## CdMgSe$_{2}$ in R-3m
DFT-PBEsol results
S_298.15: 157.48 J/(mol K)

## wurtzite beryllium oxide (BeO) in P6$_{3}$mc
DFT-PBEsol results
S_298.15: 14.204 J/(mol K)
experiment: standard entropy 3.37 cal/(mol K) (hexagonal)

## titanium aluminide (TiAl) in P-3m1
PET-OMAD-S (machine-learned potential) results
S_298.15: 55.42 J/(mol K)
experiment: TiAl (P4/mmm): standard entropy 52.3 J/(mol K) (298 K)

## Ga$_{2}$NAs in P-4m2
PET-OMAD-S (machine-learned potential) results
S_298.15: 103.48 J/(mol K)

## SnPbS$_{2}$ in R-3m
PET-OMAD-S (machine-learned potential) results
S_298.15: 177.88 J/(mol K)

## GaInPAs in R3m
PET-OMAD-S (machine-learned potential) results
S_298.15: 132.20 J/(mol K)

## W$_{2}$TaMo in P4/mmm
PET-OMAD-S (machine-learned potential) results
S_298.15: 131.84 J/(mol K)

## alpha-lithium antimonide (Li3Sb)
DFT-PBEsol results
S_298.15: 111.08 J/(mol K)